DFT results

1. Al₀.₅₆Zr₀.₂₆Hf₀.₁₈O₀.₆₉N₀.₆₉ glass: r²SCAN+rVV10 (remark: a learned potential made the glass) material density 5.29 g cm⁻³
2. HfSn₃Zr₄P₂ in Fmmm: DFT-r2SCAN D_calc 6.544 g cm⁻³, average nearest-neighbour interatomic distance 2.654 Å, cell length a 9.584 Å, b-axis length 9.846 Å, length of lattice vector c 10.34 Å, average nearest-neighbor distance at the 6-coordinate P site 2.482 Å
3. amorphous Zr58Ta36Ti6 oxide: r²SCAN+rVV10 (remark: a learned potential made the glass) material density 6.349 g cm⁻³, tensile modulus 115.584 GPa, avg. CN of cations 6.226, average bond distance 2.069 Å, per-atom formation energy -3.387 eV atom⁻¹
4. BaO in P4̄3m: DFT-r2SCAN D_calc 4.26 g cm⁻³, energy above the convex hull of competing phases 250 meV/atom, cohesive energy of the solid 4.95 eV atom⁻¹; vs experiment: BaO (Fm-3m): cohesive energy = 984 kJ/mol (heats of formation); BaO (rock salt, Fm-3m): density = 6.001 g/cm³ (296 K, X-ray density)
5. AlRhO₃ in P6₃/mmc: DFT-r2SCAN D_calc 6.04 g cm⁻³, cohesive energy of the solid 5.63 eV atom⁻¹
6. PdGa in P2₁3: DFT-r2SCAN D_calc 9.923 g cm⁻³, average nearest-neighbour interatomic distance 2.542 Å, cell length a 4.904 Å, average nearest-neighbor distance at the 7-coordinate Ga site 2.629 Å; vs experiment: a = 4.88 Å (FeSi type (B20))
7. Cs₂Ag₂Cu₂TaVTe₈ in P2₁: r²SCAN+rVV10 D_calc 5.91 g cm⁻³, energy above the convex hull of competing phases 28 meV/atom, cohesive energy of the solid 3.61 eV atom⁻¹
8. Sn₃PbGe₈ in Cm: DFT-PBEsol D_calc 5.873 g cm⁻³, average nearest-neighbour interatomic distance 2.537 Å, cell length a 7.369 Å, b-axis length 12.79 Å, length of lattice vector c 7.351 Å, cell angle beta (conventional cell) 110.9 °
9. XeBr₂ in Cmce, spin-restricted: r²SCAN+rVV10 D_calc 4.50 g cm⁻³, cohesive energy of the solid 0.63 eV atom⁻¹
10. Sr₃Ga₂HfO₈ in P3̄m1: DFT-r2SCAN D_calc 5.87 g cm⁻³
11. Co₃Ge in Fm3̄m: DFT-r2SCAN D_calc 9.19 g cm⁻³, cohesive energy of the solid 4.51 eV atom⁻¹, electronic DOS g(EF) 0.73 per eV per atom
12. Ba₂Mg₃O₅ in C2/m: DFT-r2SCAN D_calc 4.92 g cm⁻³, energy above the convex hull of competing phases 122 meV/atom, cohesive energy of the solid 5.11 eV atom⁻¹
13. glassy B₃₀Ti₇₀: DFT-r2SCAN (remark: a learned potential made the glass) material density 4.48 g cm⁻³
14. amorphous silicon scandium titanium oxynitride (Sc/(Si+Sc+Ti) = 0.09, Ti/(Si+Sc+Ti) = 0.08, N/(N+O) = 0.09): a learned potential mass density ρm 2.430 g cm⁻³, total atomic number density 69.107 atoms/nm³, cation coordination number (average) 4.133
15. Tm₃GeC in Cmcm: DFT-r2SCAN D_calc 9.47 g cm⁻³, electronic DOS g(EF) 0.41 per eV per atom
16. amorphous B39Si36P25 oxide: r²SCAN+rVV10 (remark: a learned potential made the glass) material density 2.255 g cm⁻³, tensile modulus 48.836 GPa, avg. CN of cations 3.709, average bond distance 1.517 Å, per-atom formation energy -2.594 eV atom⁻¹
17. Hf₃NiO in Cmcm: DFT-r2SCAN D_calc 13.14 g cm⁻³, energy above the convex hull of competing phases -4 meV/atom, cohesive energy of the solid 6.68 eV atom⁻¹, electronic DOS g(EF) 0.62 per eV per atom
18. InTaO3 in Fd-3m: r²SCANh D_calc 7.75 g cm⁻³, energy above the convex hull of competing phases 68 meV/atom
19. MoO₂ in I4₁/amd: r²SCAN+U D_calc 5.47 g cm⁻³, energy above the convex hull of competing phases 146 meV/atom, electronic DOS g(EF) 0.17 per eV per atom; vs experiment: MoO2 (monoclinic, P21/c): density = 6.44 g/cm³
20. Hf₂InN in P6₃/mmc: DFT-r2SCAN D_calc 12.07 g cm⁻³, energy above the convex hull of competing phases -30 meV/atom, electronic DOS g(EF) 0.36 per eV per atom
21. Dy₂NiCu₃Si₄ in P4̄m2: DFT-r2SCAN D_calc 7.47 g cm⁻³, energy above the convex hull of competing phases 0 meV/atom, electronic DOS g(EF) 0.30 per eV per atom
22. SnO₂-In₂O₃-SiO₂-Ga₂O₃ glass (molar ratio 59.5:10.7:21.4:8.3): r²SCAN+rVV10 (remark: a learned potential made the glass) material density 5.760 g cm⁻³, tensile modulus 115.514 GPa, avg. CN of cations 5.406, average bond distance 2.009 Å, per-atom formation energy -2.001 eV atom⁻¹
23. Se₇₂Sn₁₄Te₉As₅ glass: r²SCAN+rVV10 (remark: a learned potential made the glass) material density 4.66 g cm⁻³
24. Mn4Fe3Ni in P4/mmm: DFT-r2SCAN D_calc 7.541 g cm⁻³, average nearest-neighbour interatomic distance 2.499 Å, cell length a 2.844 Å